Calculated properties

Formula  Space group  Functional  Result
LaMgCu10  Pmmm  DFT-r2SCAN  volume of the conventional unit cell (12 atoms) 174.2 Å³; volume per atom 14.52 Å³
monoclinic TiSiO4  C2  r2SCAN+SOC  volume of the conventional unit cell (Z = 4) 420.0 Å³; volume per atom 17.50 Å³
trigonal WPt2SSe5  P3m1  optB88-vdW  volume of the conventional unit cell (9 atoms) 199.0 Å³
cubic NiPt3Si8  Pm-3m  MS-B86bl  volume of the conventional unit cell 183.5 Å³; number of atoms in the cell 12; volume per atom 15.29 Å³
cubic LiNbF6  Fm-3m  DFT (LDA)  volume of the conventional unit cell 451.4 Å³; number of formula units Z 4; volume per atom 14.11 Å³
tetragonal K5AuBi2  I4/mcm  r2SCAN+rVV10  volume of the conventional unit cell (Z = 4) 1213 Å³
CuGaO2  Pna21  MACE-MPA-0 (machine-learned potential)  volume of the conventional unit cell 198.5 Å³; number of atoms in the cell 16; volume per atom 12.41 Å³
hexagonal V4InC2As  P-6m2  HSE12s  volume of the conventional unit cell (8 atoms) 97.04 Å³